NaNiIrO4 [Imma, no. 74] by r2SCAN+U -> atomic volume 11.9 Å³ per atom
In2Ga3AlP4Sb2 [Cm, no. 8] by DFT-r2SCAN -> atomic volume 24.8 Å³ per atom
K4NiP2S8 [P-1, no. 2] by r2SCAN+rVV10 -> atomic volume 25.0 Å³ per atom
Ti3SnO7 [P21/m] by DFT-r2SCAN -> atomic volume 12.0 Å³ per atom
magnesium cyanamide (MgCN2) [R-3m, no. 166], -0.5% uniaxial strain along [0001] by DFT-HSE06 -> atomic volume 10.9 Å³ per atom
Heusler ScPd2Al by DFT-r2SCAN -> atomic volume 15.9 Å³ per atom
BaCuScS3 [Cmcm, no. 63] by DFT-r2SCAN -> atomic volume 21.4 Å³ per atom
L21 Co2MnGa, -2.4% uniaxial strain along [110] by DFT-PBEsol -> atomic volume 11.1 Å³ per atom